First-principles data

orthorhombic Ca2SnS4 (Cmmm); r2SCAN+rVV10; nearest neighbours (Sn–S) 2.58 Å; nearest neighbours (Ca–S) 2.80 Å
orthorhombic CaLa2PdIn3Ge2 (Amm2); r²SCAN; nearest neighbours (Pd–In) 2.86 Å; nearest neighbours (In–Ge) 2.91 Å; nearest neighbours (Ca–Pd) 3.06 Å; nearest neighbours (La–Pd) 3.11 Å
YCu6Au6 (Immm); r²SCAN; nearest neighbours (Cu–Cu) 2.55 Å; nearest neighbours (Cu–Au) 2.63 Å; nearest neighbours (Y–Au) 2.98 Å
NbFe4Co (F-43m); r²SCAN; nearest neighbours (Fe–Fe) 2.37 Å; nearest neighbours (Fe–Co) 2.78 Å; nearest neighbours (Nb–Fe) 2.78 Å
triclinic Mg2B2O5 (P1); r²SCAN; nearest neighbours (B–O) 1.34 Å; nearest neighbours (Mg–O) 1.96 Å
monoclinic PbTcI6 (C2/m); r2SCAN+rVV10; nearest neighbours (Tc–I) 2.73 Å; nearest neighbours (Pb–I) 3.21 Å
orthorhombic ZrAuZn (Immm); r²SCAN; nearest neighbours (Zn–Zn) 2.56 Å; nearest neighbours (Au–Zn) 2.63 Å; nearest neighbours (Zr–Zr) 2.87 Å
orthorhombic FeCoB (Fmmm); r²SCAN; nearest neighbours (B–B) 2.08 Å; nearest neighbours (Co–B) 2.14 Å; nearest neighbours (Fe–B) 2.16 Å